DFT results

When orthorhombic CaAuGa intermetallic (#62) is calculated with r2SCAN, the elastic shear modulus is 30 GPa and the Young modulus is 78 GPa. We ran r2SCAN on orthorhombic yttrium platinum silicide Y2Pt2Si3 (#63) and found that its elastic shear modulus is 82.5 GPa, its Young modulus is 207 GPa, its Poisson ratio is 0.26, its crystal density is 8.62 g/cm3, its bulk modulus is 140 GPa and its elastic anisotropy index Aᵁ is 0.08. We ran r2SCAN on tetragonal barium copper arsenide Ba2Cu6As5 (#139) and found that its elastic shear modulus is 28.7 GPa, its Young modulus is 75.5 GPa, its Poisson ratio is 0.32, its crystal density is 6.71 g/cm3, its bulk modulus is 67.4 GPa and its elastic anisotropy index Aᵁ is 0.91. We ran r2SCAN on cubic thallium copper aluminum oxide TlCu3Al4O12 (#204) and found that its elastic shear modulus is 133 GPa and its Young modulus is 333 GPa. We ran r2SCAN+rVV10 on orthorhombic cesium palladium sulfide Cs2Pd3S4 (#69) and found that its elastic shear modulus is 13.4 GPa, its Young modulus is 34.9 GPa, its Poisson ratio is 0.30, its crystal density is 5.08 g/cm3, its bulk modulus is 26.0 GPa and its elastic anisotropy index Aᵁ is 0.86. Measurements on Cs2Pd3S4 (C2/m) find a density of 5.07 g/cm³ (X-ray). When glaucochroite (CaMnO4Si) is calculated with r2SCAN+U, the elastic shear modulus is 50.1 GPa, the Young modulus is 130 GPa, the Poisson ratio is 0.30, the crystal density is 3.47 g/cm3, the bulk modulus is 108 GPa and the elastic anisotropy index Aᵁ is 0.17. As measured, it has a density of 3.48 g/cm³ (glaucochroite). When tetragonal AsGeNi5 (#123) is calculated with r2SCAN, the elastic shear modulus is 64.6 GPa, the Young modulus is 174 GPa, the Poisson ratio is 0.35, the crystal density is 8.78 g/cm3, the bulk modulus is 192 GPa and the elastic anisotropy index Aᵁ is 1.1. When tetragonal holmium rhenium silicide Ho2Re3Si5 (#128) is calculated with r2SCAN, the elastic shear modulus is 96.7 GPa, the Young modulus is 246 GPa, the Poisson ratio is 0.27, the crystal density is 10.4 g/cm3, the bulk modulus is 177 GPa and the elastic anisotropy index Aᵁ is 0.12. When tetragonal yttrium scandium selenide Y4ScSe5 (#139) is calculated with r2SCAN, the elastic shear modulus is 35.3 GPa, the Young modulus is 92.9 GPa, the Poisson ratio is 0.32, the crystal density is 5.68 g/cm3, the bulk modulus is 84.4 GPa and the elastic anisotropy index Aᵁ is 2.8. We ran r2SCAN on tetragonal B2CNPd2Y2 (#99) and found that its elastic shear modulus is 86.2 GPa, its Young modulus is 221 GPa, its Poisson ratio is 0.28, its crystal density is 6.86 g/cm3, its bulk modulus is 168 GPa and its elastic anisotropy index Aᵁ is 0.31. When triclinic thallium zirconium oxide Tl4Zr3O12 (#2) is calculated with r2SCAN, the elastic shear modulus is 50 GPa and the Young modulus is 133 GPa. When rhombohedral magnesium rhodium arsenide Mg3Rh3As (#166) is calculated with r2SCAN, the elastic shear modulus is 57.2 GPa, the Young modulus is 149 GPa, the Poisson ratio is 0.30, the crystal density is 6.76 g/cm3, the bulk modulus is 122 GPa and the elastic anisotropy index Aᵁ is 0.10. We ran r2SCAN on tetragonal tantalum molybdenum boride Ta2MoB2 (#127) and found that its elastic shear modulus is 217 GPa and its Young modulus is 522 GPa. We ran r2SCAN on trigonal yttrium aluminum germanide YAl2Ge2 (#164) and found that its elastic shear modulus is 40 GPa and its Young modulus is 103 GPa. We ran r2SCAN on La3YPt8 (R3m) and found that its elastic shear modulus is 68.7 GPa, its Young modulus is 181 GPa, its Poisson ratio is 0.31, its crystal density is 14.6 g/cm3, its bulk modulus is 162 GPa and its elastic anisotropy index Aᵁ is 0.21. When orthorhombic barium iron nitride BaFeN2 (#64) is calculated with r2SCAN, the elastic shear modulus is 24.8 GPa, the Young modulus is 68.2 GPa, the Poisson ratio is 0.37, the crystal density is 5.81 g/cm3, the bulk modulus is 87.6 GPa and the elastic anisotropy index Aᵁ is 3.3. We ran r2SCAN on Ni2MnGa (I4/mmm) and found that its elastic shear modulus is 69 GPa and its Young modulus is 183 GPa. We ran r2SCAN on hexagonal LuFe6Sn6 intermetallic (#191) and found that its elastic shear modulus is 64.7 GPa, its Young modulus is 161 GPa, its Poisson ratio is 0.25, its crystal density is 9.01 g/cm3, its bulk modulus is 105 GPa and its elastic anisotropy index Aᵁ is 0.41. We ran r2SCAN+rVV10 on monoclinic sodium gadolinium bromide Na3GdBr6 (#14) and found that its elastic shear modulus is 9.8 GPa, its Young modulus is 25.5 GPa, its Poisson ratio is 0.30, its crystal density is 4.05 g/cm3, its bulk modulus is 20.6 GPa and its elastic anisotropy index Aᵁ is 0.39. We ran r2SCAN on tetragonal Sc4Pt3Al16 intermetallic (#123) and found that its elastic shear modulus is 58.4 GPa, its Young modulus is 149 GPa, its Poisson ratio is 0.27, its crystal density is 4.99 g/cm3, its bulk modulus is 109 GPa and its elastic anisotropy index Aᵁ is 0.47. We ran r2SCAN+rVV10 on tetragonal ordered Mg0.5Hg0.25Zn0.25S (#121) and found that its elastic shear modulus is 21 GPa and its Young modulus is 58 GPa. We ran r2SCAN+rVV10 on orthorhombic barium manganese scandium telluride Ba2MnScTe5 (#36) and found that its elastic shear modulus is 14.0 GPa, its Young modulus is 36.8 GPa, its Poisson ratio is 0.31, its crystal density is 5.51 g/cm3, its bulk modulus is 31.6 GPa and its elastic anisotropy index Aᵁ is 1.4. When triclinic ordered In0.5Ga1.5O3 (#2) is calculated with r2SCAN, the elastic shear modulus is 70.2 GPa, the Young modulus is 184 GPa, the Poisson ratio is 0.31, the crystal density is 6.13 g/cm3, the bulk modulus is 162 GPa and the elastic anisotropy index Aᵁ is 0.67. When tetragonal lanthanum bismuth sulfide La5BiS4 (#139) is calculated with r2SCAN+rVV10, the elastic shear modulus is 40.0 GPa, the Young modulus is 102 GPa, the Poisson ratio is 0.27, the crystal density is 6.20 g/cm3, the bulk modulus is 75.1 GPa and the elastic anisotropy index Aᵁ is 2.2.